| Crystal | Symmetry | Method | Calculated electronic band gap [eV] |
|---|---|---|---|
| CsNaSiS3 | P-1 | HSE06 | 4.21 |